First-principles data

Task: estimate the r2SCAN-L result for CaZnGa₂ [R-3m].
Answer: formation energy per atom -0.35 eV/atom

Q: What does DFT (PBEsol) give for ordered Ta₁.₅Nb₁.₅Te [R32] ((1,1) superlattice)?
A: The formation energy per atom is -0.11 eV/atom.